First-principles data

| Formula | Space group | Functional | Remark | Result |
|---|---|---|---|---|
| TiCoPtIn | F-43m | DFT (r2SCAN) | - | imaginary part of the interband dielectric function at 0.5 eV 0.13; imaginary part of the interband dielectric function at 0.75 eV 1.1; imaginary part of the interband dielectric function at 1 eV 22; imaginary part of the interband dielectric function at 1.25 eV 27; imaginary part of the interband dielectric function at 1.5 eV 17; imaginary part of the interband dielectric function at 2 eV 26 |
| titanium niobium silicon oxide glass (Nb/(Ti+Nb+Si) = 0.28, Si/(Ti+Nb+Si) = 0.13) | - | DFT (r2SCAN) | a learned potential made the glass | static dielectric constant ε_0 20.907 |
| YPd7Ga2 | I4/mmm | DFT (r2SCAN) | - | main component V_zz of the EFG tensor at Y -1.21 ×10²¹ V/m²; EFG asymmetry (Y) 0.00; main component V_zz of the EFG tensor at Ga -0.70 ×10²¹ V/m²; EFG asymmetry (Ga) 0.00; Ga quadrupolar coupling magnitude 2.91 MHz; max. NQR freq. (Ga) 1.45 MHz |
| MgC2 | P42/mnm | DFT-PBEsol | without LO-TO splitting | highest optical phonon frequency at Γ 1932 cm⁻¹ |
| LaAu5Ga2 | Immm | DFT (r2SCAN) | - | Drude plasma frequency 4.53 eV; Fermi-surface rms average of v_F 6.69 ×10⁵ m/s; ρ_0 × λ 16.8 ×10⁻¹⁶ Ω m²; lowest Drude plasma frequency 4.07 eV; Drude plasma energy (maximum over directions) 5.01 eV; electrical resistivity times electron mean free path (ρ·λ) for transport along the best axis 13.6 ×10⁻¹⁶ Ω m² |
| Pt(001) on Si-ended La2SiO5(010) (X1 oxyorthosilicate structure) | - | r2SCAN+rVV10 | - | equilibrium interfacial distance d_0 1.89 Å |
| SrIn2 | P63/mmc | r2SCAN + spin-orbit coupling | The undoped crystal's own electrons and holes change the coefficient by 10 μV/K or more up to 10²⁰ per cm³ at 300 K, up to 10²⁰ at 600 K and up to 10²⁰ at 900 K, and the second set's often at heavier doping and lower temperature too. Those values, of which some even have their sign reversed, hang on the overlap, and on giving electrons and holes the same relaxation time. r2SCAN can close a real gap. HSE06 gives these bands no gap | intrinsic Seebeck coefficient along the a axis at 300 K -27 μV/K; intrinsic Seebeck coefficient along the a axis at 600 K -54 μV/K; intrinsic Seebeck coefficient along the a axis at 900 K -71 μV/K; undoped c-axis Seebeck coefficient at 300 K 8 μV/K |
| Cd3Hg2Se4Te | R3m | Stillinger-Weber (force field) | - | elastic stiffness c44 20.90 GPa; VRH Poisson's ratio 0.301; longitudinal sound velocity v_l (polycrystalline) 3.436 km/s; transverse acoustic velocity v_T in polycrystalline form 1.833 km/s; Debye characteristic temperature from elastic data 198.4 K |
| Os3GaAlGe3 | P-4 | hybrid DFT (HSE06) | - | calculated lowest direct bandgap 1.28 eV |
| BaMgAg2In2 | P-3m1 | DFT (r2SCAN) | - | bulk elastic modulus 47 GPa |
| In2GaAlP4 | Amm2 | r2SCAN+D4 | doubtful: it includes the strain energy of another functional's geometry | E_f -0.48 eV/atom |
| RhTe | P63/mmc | DFT (r2SCAN) | - | energy of the highest-frequency phonon mode 27 meV |